Calculated properties

* Ba2PbGeO6 (P21): PBEsol ⟨d_NN⟩ (Pb site, 5-fold coordination) 2.157 angstrom